Within r2SCAN+rVV10, rhombohedral Sb(0001) on an orthorhombic OsSb2(010) substrate (remark: this method failed a lab check: work of separation) is found to have a work of separation of 0.88 J/m².

Within r²SCAN, the magnesium manganese sulfide MgMnS2 [No. 160] is found to have a Curie–Weiss temperature of -527 K.

the calcium manganese iron fluoride CaMnFeF6 [No. 102] was studied in r2SCAN+U, where its electron band mass equals 0.57 mₑ.

The Al(Si) defect in HP2-SiS2 (site 4e at 0.37 0.13 0.0) was studied in r2SCAN with HSE06 band edges (remark: further charges may be stable), where its emission linewidth at room temperature for electron capture by the 0 charge state equals 0.39 eV.

the calcium nickel arsenide CaNi4As3 [No. 123] was studied in r²SCAN, where its EFG tensor eigenvalue V_zz for Ca equals -0.49 ×10²¹ V/m², its (V_xx − V_yy)/V_zz at the Ca site equals 0.00, its magnitude of the Ca quadrupole coupling constant equals 0.484 MHz, its highest NQR transition frequency for Ca equals 0.104 MHz, its EFG tensor eigenvalue V_zz for Ni equals -2.18 ×10²¹ V/m² and its (V_xx − V_yy)/V_zz at the Ni site equals 0.39.

Within HSE, the copper manganese oxide Cu5Mn2O10 [No. 2] is found to have a largest sphere-integrated Mn moment magnitude of 1.55 μB, a largest sphere-integrated Cu moment magnitude of 0.72 μB and a largest sphere-integrated O moment magnitude of 0.15 μB.

the rubidium potassium protactinium oxide Rb2KPaO4 [No. 10] was studied in r²SCAN, where its electron band mass equals 4.10 mₑ.

Na4TaN3 [Ibca] was studied in r²SCAN, where its occupation n_5d per Ta atom equals 2.9, its mean energy of the filled tantalum 5d states measured from the valence band edge equals -2.42 eV, its occupation n_2p per N atom equals 4.4 and its mean energy of the filled nitrogen 2p states measured from the valence band edge equals -1.44 eV.

A (131) slab of dysprosium nickel silicide DyNi4Si [No. 65] (no spin) was studied in r²SCAN, where its surface formation energy equals 2.00 J/m².

The (11-22) surface of HoHSe [P-6m2] (ending in HoHSe over HoHSe) was studied in r²SCAN (remark: 4f levels left out), where its direction-averaged surface stress (tensile positive) equals 0.5 N/m.

MoCrPd6 [P4/mmm] was studied in r²SCAN, where its occupation n_4d per Mo atom equals 5.0, its occupied Mo 4d band center relative to the Fermi level equals -3.12 eV, its occupation n_3d per Cr atom equals 4.8, its occupied Cr 3d band center relative to the Fermi level equals -1.58 eV, its occupation n_4d per Pd atom equals 9.3 and its occupied Pd 4d band center relative to the Fermi level equals -3.18 eV.

the Ti-Ta compound TiTa4 [No. 166] (-1.2% biaxial strain in the (0001) plane) was studied in HISS, where its lowest q = 0 optical phonon frequency ν_opt (minus sign if imaginary) equals 77.08 cm⁻¹.

SrMgAu2Zn [I-4m2] was studied in r²SCAN (remark: metallic, and in good metals electrons carry most of the heat), where its bulk-to-shear modulus ratio equals 3.30, its compressional wave velocity equals 3.24 km/s, its S-wave velocity V_S equals 1.50 km/s, its average elastic wave velocity v_m equals 1.69 km/s, its T_D equals 179 K and its minimum lattice thermal conductivity κ_min equals 0.44 W/(m K).

Within r²SCAN, the Ca-Pt-Al compound CaPtAl6 [No. 123] is found to have a formation energy per atom of -0.53 eV/atom.

Within r²SCAN, Sc4CuC2S [P-6m2] is found to have a real dielectric function ε_1(633 nm) of 14 and an Im(ε) at 633 nm of 14.

BaBiS3 [P212121] was studied in r2SCAN+rVV10, where its E above hull equals 2 meV per atom, its cohesive energy (E_coh) equals 4.07 eV/atom, its theoretical density equals 5.37 g cm⁻³ and its formation enthalpy with spin-orbit coupling equals -1.210 eV/atom.